Simulation summary

rutile tin dioxide (P42/mnm), platinum substitutional on tin
functional: HSE06 hybrid DFT
emission FWHM at 300 K for electron capture in charge state +1: 0.60 eV

KNaTe (Pnma), interstitial H
functional: r2SCAN+rVV10 with HSE06 band edges
spectral width of the emission at T = 300 K (h⁺ capture, initial q = -1): 0.46 eV

KCa4(BO3)3 (Ama2), beryllium substitutional on boron, site 4b at 0.25 0.33 0.82
functional: r2SCAN with HSE06 band edges
emission FWHM at 300 K for electron capture in charge state 0: 0.87 eV

BaBPO5 (P3221), Ge on B's site
functional: r2SCAN with HSE06 band edges
remark: further charges may be stable
spectral width of the emission at T = 300 K (h⁺ capture, initial q = 0): 0.98 eV

Ca4Nb2O9 (P21/c), O vacancy, site 4e at 0.15 0.67 0.6
functional: r2SCAN with HSE06 band edges
remark: further charges may be stable; By its imaginary polar vibration the perfect crystal would distort at 0 K, and these numbers are for the undistorted form
spectral width of the emission at T = 300 K (h⁺ capture, initial q = +1): 0.68 eV

double perovskite Sr2YSbO6, strontium-on-yttrium antisite defect
functional: r2SCAN with HSE06 band edges
emission FWHM at 300 K for electron capture in charge state 0: 0.74 eV

CaMgP2O7 (P-1), V on Mg's site
functional: r2SCAN with HSE06 band edges
remark: further charges may be stable
emission FWHM at 300 K for electron capture in charge state +1: 0.81 eV

β-indium monoselenide, nitrogen substitutional on selenium
functional: r2SCAN+rVV10 with HSE06 band edges
emission FWHM at 300 K for electron capture in charge state 0: 0.26 eV

α-molybdenum(VI) oxide (Pnma), chlorine substitutional on oxygen, site 4c at 0.23 0.25 0.03
functional: r2SCAN+rVV10 with HSE06 band edges
remark: further charges may be stable
spectral width of the emission at T = 300 K (h⁺ capture, initial q = 0): 0.54 eV

4M-yttrium fluoroselenide, magnesium substitutional on yttrium, site 2e at 0.54 0.25 0.37
functional: r2SCAN with HSE06 band edges
remark: further charges may be stable
emission FWHM at 300 K for electron capture in charge state 0: 0.42 eV

rock salt strontium sulfide (Fm-3m), sodium substitutional on strontium
functional: r2SCAN+rVV10 with HSE06 band edges
remark: further charges may be stable
emission FWHM at 300 K for electron capture in charge state 0: 0.39 eV

Al17O21N3 (P1), iron substitutional on aluminum, site 1a at 0.0 1.0 0.51
functional: r2SCAN with HSE06 band edges
emission FWHM at 300 K for electron capture in charge state 0: 0.71 eV

Y3O4Br (Cmcm), magnesium substitutional on yttrium, site 4c at 0 0.38 0.25
functional: r2SCAN with HSE06 band edges
emission FWHM at 300 K for electron capture in charge state 0: 0.64 eV

praseodymium borate (Pnma), beryllium substitutional on boron
functional: r2SCAN with HSE06 band edges
emission FWHM at 300 K for electron capture in charge state 0: 0.79 eV

Bi3Ga5O12 (Ia-3d), tin substitutional on bismuth
functional: r2SCAN with HSE06 band edges
emission FWHM at 300 K for electron capture in charge state 0: 0.65 eV

hexagonal rubidium magnesium fluoride (P63/mmc), scandium substitutional on magnesium, site 2a at 0 0 0
functional: r2SCAN with HSE06 band edges
remark: further charges may be stable
spectral width of the emission at T = 300 K (h⁺ capture, initial q = 0): 0.79 eV